{"formula": "GaBaLiF6", "sg": "P-31c, No. 163", "xc": "SevenNet-0+D3(BJ) (machine-learned potential)", "conventional cell volume (Z = 2) [Å³]": 268.6, "volume per atom [Å³]": 14.92}
{"formula": "BSi2P", "sg": "I-42d", "xc": "SevenNet-l3i5 (machine-learned potential)", "conventional cell volume [Å³]": 251.5, "number of formula units Z": 4}
{"formula": "MgCrCl6", "sg": "R-3", "xc": "DFT-PBEsol", "conventional cell volume (hexagonal axes) [Å³]": 495.6, "number of formula units Z": 3, "volume per atom [Å³]": 20.65}
{"formula": "Hg5Zn3S8", "sg": "Pm, No. 6", "xc": "Stillinger-Weber (force field)", "conventional cell volume [Å³]": 368.2, "number of formula units Z": 1}
{"formula": "Sr2RhAgN", "sg": "P4/mmm", "xc": "DFT (r2SCAN)", "conventional cell volume (5 atoms) [Å³]": 111.2}
{"formula": "AlMn3", "sg": "Fm-3m, No. 225", "xc": "PET-OMat-S (machine-learned potential)", "remark": "not the ground state", "conventional cell volume (Z = 4) [Å³]": 191.0}
{"formula": "U2Rb2O7", "sg": "P2_1/m, No. 11", "xc": "r2SCAN+rVV10", "conventional cell volume [Å³]": 381.5, "number of atoms in the cell": 22, "volume per atom [Å³]": 17.34}
{"formula": "Ga2In2AsP2Sb", "sg": "P2, No. 3", "xc": "PET-OMat-S (machine-learned potential)", "conventional cell volume [Å³]": 212.8, "number of formula units Z": 1}
{"formula": "InAlGe2O7", "sg": "Imma, No. 74", "xc": "MACE-MPA-0 (machine-learned potential)", "conventional cell volume [Å³]": 448.3, "number of formula units Z": 4}
{"formula": "In4AuPd2", "sg": "C2/m, No. 12", "xc": "DFT-PBEsol", "conventional cell volume (Z = 2) [Å³]": 295.9}
{"formula": "CdZnMg2Li4As4", "sg": "I-42m, No. 121", "xc": "MACE-MPA-0 (machine-learned potential)", "conventional cell volume [Å³]": 474.8, "number of atoms in the cell": 24}
{"formula": "Ga3AlSb4", "sg": "Amm2", "xc": "DFT-PBEsol", "conventional cell volume [Å³]": 458.9, "number of atoms in the cell": 16}
{"formula": "AlIn4P3As2", "sg": "P1, No. 1", "xc": "PET-OMAD-S (machine-learned potential)", "conventional cell volume [Å³]": 253.5, "number of atoms in the cell": 10}
{"formula": "ScCuBe2Te4", "sg": "Ama2, No. 40", "xc": "SevenNet-0+D3(BJ) (machine-learned potential)", "conventional cell volume [Å³]": 816.1, "number of formula units Z": 4}
{"formula": "Li6W", "sg": "Fm-3m, No. 225", "xc": "PET-OMAD-S (machine-learned potential)", "conventional cell volume (Z = 4) [Å³]": 502.9}
{"formula": "SnNa2O3", "sg": "C2/c, No. 15", "xc": "DFT-PBEsol", "conventional cell volume (Z = 8) [Å³]": 582.4}